DFT results

monoclinic strontium calcium oxide (Sr7Ca2O9) (#10) | r2SCAN | net moment per formula unit 0.00 μB
orthorhombic sodium palladium silicide (NaPd5Si2) (#71) | r2SCAN | magnetic moment 0.00 μB/formula unit
tetragonal intermetallic MnMo7 (#123) | LDA | magnetic moment 0.34 μB/formula unit
monoclinic tantalum vanadium carbide (Ta2V2C3) (#12) | r2SCAN | net moment per formula unit 0.00 μB
rhombohedral intermetallic Li7Ba2Pd (#160) | PBEsol | magnetic moment 0.00 μB per formula unit
monoclinic RbSbCl3F (#11) | r2SCAN | total magnetic moment 0.00 μB per formula unit
MoSn15Ge31Si16N (P1) | r2SCAN (remark: the magnetic order is undecided) | total spin moment 1.79 μB per formula unit
trigonal cesium thallium iridium fluoride (CsTlIrF6) (#149) | r2SCAN | magnetic moment 0.00 μB per formula unit
orthorhombic WZnTeO6 (#23) | r2SCAN | total magnetic moment per formula unit 0.00 μB
tetragonal calcium rhenium nitride (Ca3Re2N6) (#139) | PBEsol | magnetic moment 0.00 μB per formula unit
tetragonal Ba4SbP2 (#122) | r²SCAN+rVV10 | total magnetic moment per formula unit 0.55 μB
orthorhombic barium strontium aluminum germanide (BaSr2Al2Ge2) (#71) | r2SCAN | total spin moment per formula unit 0.00 μB